Calculated properties

With r²SCAN, we obtain for ScMnCe₂S₆ (No. 146) a heat of formation of -1.92 eV atom⁻¹. Calculations on substitutional lead on the indium site in ordered AgIn₀.₅Al₀.₅Te₂ (No. 82) (1 out of 5) with PBEsol (remark: doubtful) yield a total magnetization of the cell of 0.293 μ_B and a largest single-site spin moment (m_max) of 0.028 μ_B. Calculations on RhTbSb (No. 62) with r²SCAN yield an unscreened Drude plasma energy of 3.69 eV, a smallest principal value of unscreened ħω_p of 3.18 eV, a lowest plasmon excitation energy of 16.38 eV, a solar absorptance of an opaque sample of 54 %, a luminous transmittance of a 10 nm thick film of 34 % and a width of the hyperbolic frequency range of 0.00 eV. Calculations on Al3BN3P (P3m1) with r²SCAN (remark: without LO-TO splitting) yield a highest-frequency Γ mode without LO–TO splitting of 905 cm⁻¹. With HSE06, we obtain for C₁₆H₁₆CuO₄ (No. 2) a calculated min. direct gap of 3.44 eV. Calculations on Bi₄Ni₃La₃ (No. 220) with r²SCAN yield a reflectivity for light of wavelength 450 nm of 46 %, a reflectivity for light of wavelength 550 nm of 45 %, a reflectivity for light of wavelength 633 nm of 46 % and a reflectivity for light of wavelength 650 nm of 45 %. With HSE06, we obtain for Zn4Cu (I4/mmm) a calculated band gap of 0.00 eV. With RPBE, we obtain for PbNi₂(112̄0) surface (No. 194) (slab: large) a sulfur adsorption energy calculated with the RPBE functional of -1.86 eV. With r²SCAN, we obtain for CuY₂Se (No. 63) a λ × mean-squared phonon energy from r2SCAN (SOC correction included, if any) of 71 meV² and a logarithmic moment ω_log of the Eliashberg spectral function at the r2SCAN level, after any spin-orbit correction of 12.1 meV. With HSE06, we obtain for substitutional nitrogen on the oxygen site in glassy O₀.₆La₀.₄ (mean of the individual site values) (remark: this method missed its lab check; a learned potential made the glass) a vertical charge transition level above the VBM, charge 0 to +1 of 0.32 eV, an energy separation from the vertical 0 → +1 level up to the conduction band edge of 4.43 eV, a vertical charge transition level above the VBM, charge 0 to -1 of 3.07 eV, an energy separation from the vertical 0 → -1 level up to the conduction band edge of 1.69 eV, a vertical charge transition level above the VBM, charge -1 to 0 of 0.99 eV and an energy separation from the vertical -1 → 0 level up to the conduction band edge of 3.76 eV. Calculations on Np2O3Cl4 (P-1) with r2SCAN+rVV10 shifted to the HSE06 gap yield a n(0) of 2.21, an ε_inf of 4.90, a real part of the complex refractive index at 589 nm of 2.38, a static electronic birefringence of 0.076, an optical birefringence at 589 nm of 0.099 and an absorption threshold for vertical transitions at α = 1 μm⁻¹ of 2.53 eV. With r²SCAN, we obtain for an oxygen vacancy paired with substitutional arsenic on the silicon site in α-quartz SiO₂ (No. 154) (remark: the host may rearrange around As_Si–v_O(+2); As_Si–v_O(+2) may not be converged; the host may rearrange around As_Si–v_O(+1)) a (+1/+2) CTL above the VBM of -0.30 eV. With MACE-MPA-0 (machine-learned potential), we obtain for CaAl2C2 (P-3m1) (-1.2% biaxial strain in the (0001) plane) a strain energy of 4.033 meV atom⁻¹ and an average in-plane normal stress (+ tensile, − compressive) of -4.198 GPa. With r²SCAN, we obtain for V₁₀Ge₆B (No. 162) a B quadrupolar coupling constant C_Q (absolute value) of 0.341 MHz and a highest B NQR frequency of 0.170 MHz. Calculations on Pt₃PdY₂Ge₄ (No. 115) with r²SCAN yield a Ge 4s electron count per atom (filled states) of 1.4, a Ge 4s-band center vs. E_F (occupied states) of -9.52 eV, a Ge 4p electron count per atom (filled states) of 2.9 and a Ge 4p-band center vs. E_F (occupied states) of -4.05 eV. With r²SCAN, we obtain for Sr6InGe2 (Immm) a cell volume per atom of 36.8 Å^3/atom. With r²SCAN, we obtain for Au₂Sb₃ (No. 166) an Au 5d PDOS at E_F (states/eV/Au atom) of 0.12, a Sb 5s PDOS at E_F (states/eV/Sb atom) of 0.050 and a Sb 5p PDOS at E_F (states/eV/Sb atom) of 0.57. Calculations on ZrI₂ (No. 166) (temperature: 600, bands: hse06, carriers: electrons, doping: 19) with strained cells' levels (r2SCAN, without spin-orbit coupling) yield a deformation potential Ξ of the conduction band of 1.9 eV. Calculations on Sb₂Se₃ (100)/MgAl₂O₄ (110) with r2SCAN+rVV10 yield a work of separation of 0.58 J/m^2, a shortest interfacial contact distance of 2.20 angstrom and an interface dipole Δ of -0.27 eV. Calculations on chalcopyrite CdGeAs₂ (No. 122) with PET-OMat-S (machine-learned potential) yield a heat of formation of -0.08 eV atom⁻¹. Measurements on CdGeAs2 (I-42d) find a formation enthalpy of -0.168 eV/atom. Calculations on ZnBa₃Ge₃ (No. 12) with r²SCAN yield a Ba 5p electron count per atom (filled states) of 6.0, a Ba 5p-band center vs. E_F (occupied states) of -14.17 eV, a Zn 3d electron count per atom (filled states) of 10, a Zn 3d-band center vs. E_F (occupied states) of -7.62 eV, a Ge 4s electron count per atom (filled states) of 1.7 and a Ge 4s-band center vs. E_F (occupied states) of -8.22 eV. With optB86b-vdW, we obtain for Nb₅Te(010) surface (No. 65) (20.6 Å slab) (remark: doubtful: it includes the strain energy of another functional's geometry) a surface energy of 3.02 J/m^2. With r2SCAN+rVV10 shifted to the HSE06 gap, we obtain for Al₂HgCaBr₈ (No. 148) an absorption threshold for vertical transitions at α = 1 μm⁻¹ of 3.91 eV, a calculated absorption onset energy minus bandgap of 0.15 eV, an absorption threshold for vertical transitions at α = 10 μm⁻¹ of 5.09 eV, a direct contribution to the absorption coefficient at 589 nm of 0.00 per μm and a limiting efficiency of a 0.5-micrometre-thick solar cell based on the direct absorption spectrum of 0.1 %. Calculations on Ta₂NiO₆ (No. 60) with r2SCAN+U yield a Bader volume averaged over Ni sites of 8.8 Å^3, a Bader volume averaged over Ta sites of 9.3 Å^3 and a Bader volume averaged over O sites of 12.3 Å^3.